Computed values

In the lab, Gd3Ga5O12 (Ia-3d) shows a longitudinal speed of sound of 6.393 km/s (garnet, single crystal, 298 K, Hill average of single-crystal constants, adiabatic, ultrasonic pulse), a transverse speed of sound of 3.529 km/s (garnet, single crystal, 298 K, Hill average of single-crystal constants, adiabatic, ultrasonic pulse) and a Debye temperature of 515 K (garnet, from elastic constants). With AM05, we obtain for Gd3Ga5O12 (Ia-3d) a longitudinal speed of sound of 6.16 km/s, a transverse speed of sound of 3.37 km/s and a Debye temperature of 490 K.